Computed values

VCr3Mg2S8 [R-3m, no. 166] by HSE06 hybrid DFT -> theoretical Eg^dir 2.04 eV
Rh2CrTe4 [C2/m, no. 12], -3% biaxial strain in the (100) plane by DFT (PBEsol) -> density of states within about 0.2 eV of the Fermi energy 0.686 states/eV per atom, degree of spin polarisation around EF 0.91 %, largest local magnetic moment (spin contribution) 2.471 μ_B, strain energy per atom 14.16 meV per atom, mean in-plane stress σ∥ (positive = tensile) -3.431 GPa